Computed values

Within r2SCAN shifted to the HSE06 gap + spin-orbit coupling, CaYbI4 in P2/m is found to have a refractive index at 589 nm (perpendicular to the ab plane) of 1.92, a refractive index at 589 nm (along a) of 2.06 and a refractive index at 589 nm (along b) of 2.06.